Computed values

Q: What does HISS give for LaAg3Al2 in P6/mmm, #191?
A: The DOS near E_F (about ±0.4 eV) is 0.436 states/eV per atom.

Task: estimate the HISS result for neutral Rh on the Ni site (Rh(Ni)) in LaRhNiGa2 in P4/nmm, #129 (30-atom simulation cell).
Answer: DOS near E_F (about ±0.4 eV) 0.384 states/eV per atom